Simulation summary

Pd<sub>2</sub>AgZn [Fm-3m] / GAM / volume of the unit cell 261.1 Å³ / number of formula units Z 4
ordered Mg<sub>0.2</sub>Zn<sub>0.8</sub>O [I4/m] / PBEsol / volume of the unit cell (20 atoms) 192.7 Å³
WPt<sub>3</sub>SSe<sub>7</sub> [P3m1] / rev-vdW-DF2 / volume of the unit cell (12 atoms) 250.4 Å³
Zr<sub>2</sub>CuSe<sub>4</sub> [Fd-3m] / GFN1-xTB (tight binding) / volume of the unit cell (56 atoms) 1304 Å³ / volume per atom 23.29 Å³
BiSbSeTe2 [P2/m] / HSE06+D3(BJ) / volume of the unit cell 296.2 Å³ / number of atoms in the cell 10 / volume per atom 29.62 Å³
CsRaBi [P4/nmm] / r²SCAN+rVV10 / volume of the unit cell 338.2 Å³ / number of atoms in the cell 6
BiSb [Imm2] / r²SCAN+rVV10 / volume of the unit cell 132.2 Å³ / number of atoms in the cell 4 / volume per atom 33.04 Å³
IrCu [P4/nmm] / r²SCAN / volume of the unit cell 51.80 Å³ / number of formula units Z 2
SrCaMg<sub>4</sub>Ga<sub>2</sub>Sn<sub>2</sub> [Amm2] / HSE06 / volume of the unit cell 508.6 Å³ / number of formula units Z 2
Au<sub>3</sub>NbS<sub>3</sub>Te [R3m] / LDA / volume of the unit cell (hexagonal axes) 596.0 Å³ / number of atoms in the cell 24 / volume per atom 24.83 Å³
Ca3Cu2Si2 [P-3m1] / r²SCAN / volume of the unit cell 175.9 Å³ / number of formula units Z 1
AlAg [P4/mmm] / EAM (force field) / volume of the unit cell 33.48 Å³ / number of formula units Z 1